At the r2SCAN level, Nb6RuPt (Pm-3) shows a Fermi-level density of states g(E_F) in the presence of SOC of 0.58 per eV per atom and a cohesive energy per atom with spin-orbit coupling (SOC) of 6.54 eV atom⁻¹.
At the r2SCAN level, Sr3IrGa3 (C2/m) shows a Fermi-level density of states g(E_F) in the presence of SOC of 0.75 per eV per atom.
According to r2SCAN, rhombohedral BiAu3 (R-3m) has a Fermi-level density of states g(E_F) in the presence of SOC of 0.39 per eV per atom.
According to r2SCAN, CaIr2Ge4 (Pnma) has a Fermi-level density of states g(E_F) in the presence of SOC of 0.29 per eV per atom.
At the r2SCAN+rVV10 level, rhombohedral PaAc3K4Se8 (R-3m) shows a Fermi-level density of states g(E_F) in the presence of SOC of 0.32 per eV per atom.
At the r2SCAN level, cubic IrFeZr2 (Fm-3m) shows a Fermi-level density of states g(E_F) in the presence of SOC of 0.44 per eV per atom and a cohesive energy per atom with spin-orbit coupling (SOC) of 6.09 eV atom⁻¹.
According to r2SCAN, tetragonal Th5Ge4As (I4/m) has a Fermi-level density of states g(E_F) in the presence of SOC of 0.35 per eV per atom.
According to r2SCAN, monoclinic Sn2Ti4Hf3 (C2/m) has a Fermi-level density of states g(E_F) in the presence of SOC of 0.60 per eV per atom.
According to r2SCAN+U, Ag2FeTeO6 (R-3) has a Fermi-level density of states g(E_F) in the presence of SOC of 0.61 per eV per atom.
According to r2SCAN+rVV10, tetragonal Bi4PtPd (P4/mmm) has a Fermi-level density of states g(E_F) in the presence of SOC of 0.35 per eV per atom.
At the r2SCAN level, tetragonal PdRhTa2 (I4/mmm) shows a Fermi-level density of states g(E_F) in the presence of SOC of 0.71 per eV per atom.
According to r2SCAN+rVV10, Y5Al2Bi2 (Cmce) has a Fermi-level density of states g(E_F) in the presence of SOC of 0.32 per eV per atom.